Within r2SCAN, CsNb9C6Se6 (P-31m) is found to have an enthalpy of formation of -0.85 eV/atom.